Computed values

SrCa₃CrO₆ (C2/c) / r2SCAN (remark: another spin order may be lower) / M_tot 2.00 μB per formula unit
zirconium(II) chloride (P6₃/mmc) / HSE06+D3 / M_tot 0.00 μB per formula unit
Mg32OTe31 (P-43m) / r2SCAN+rVV10 / M_tot 0.00 μB per formula unit
FeSn₅ (I4/mcm) / PBEsol (remark: another spin order may be lower) / M_tot 1.85 μB per formula unit
AgAu3O4 (C2/m) / vdW-DF3-opt2 / M_tot 0.00 μB per formula unit
CdAu₂SnSe₃S (Cm) / r2SCAN+rVV10 / M_tot 0.00 μB per formula unit
Ti₂AlN MAX phase / r2SCAN / M_tot 0.00 μB per formula unit
CaTa₂S₄ (Pnnm) / r2SCAN / M_tot 0.00 μB per formula unit
Mn2Ir3Pt3B2 (P4mm) / PBEsol (remark: another spin order may be lower) / M_tot 9.80 μB per formula unit
La₂Ni₂I (P6̄m2) / r2SCAN / M_tot 0.00 μB per formula unit
Fe4O5 (Cmcm) / LAK / M_tot 4.42 μB per formula unit
VNbO₄ (Pmma) / HSE06 (remark: another spin order may be lower) / M_tot 1.80 μB per formula unit
Mg₈Sn₈Sb₁₅As (C2) / HSE06 / M_tot 0.00 μB per formula unit
Sc₄B₃Bi (P6̄m2) / r2SCAN (remark: the magnetic order is undecided) / M_tot 0.1 μB per formula unit
hexagonal FeGe (P6/mmm) / r2SCAN (remark: the magnetic order is undecided) / M_tot 0.00 μB per formula unit
TeSe₅ (C2) / r2SCAN+rVV10 / M_tot 0.00 μB per formula unit